Calculated properties

Crystal, Space group, Method, Result
Ga2MgGeO6, R3, DFT (r2SCAN), conventional cell volume (hexagonal axes) 287.4 Å³; number of formula units Z 3
MoNa2O4, Fd-3m, RPBE, conventional cell volume (56 atoms) 831.3 Å³; volume per atom 14.84 Å³
Ca(OH)2, P-3m1, DFT-PBEsol, unit cell volume (5 atoms) 52.35 Å³
AlY3O, Pm-3m, MACE-MPA-0 (machine-learned potential), unit cell volume 107.8 Å³; number of atoms in the cell 5
InAlP2, P-4m2, DFT-PBE, unit cell volume 93.71 Å³; number of formula units Z 1; volume per atom 23.43 Å³
Ta5C4SCl, P3m1, DFT-PBEsol, volume of the conventional unit cell 145.1 Å³; number of atoms in the cell 11; volume per atom 13.19 Å³
xenotime YPO4, I4_1/amd, SevenNet-l3i5 (machine-learned potential), unit-cell volume 295.8 Å³; number of formula units Z 4
GaHf2, I4/mcm, PET-OMAD-S (machine-learned potential), unit cell volume (12 atoms) 229.6 Å³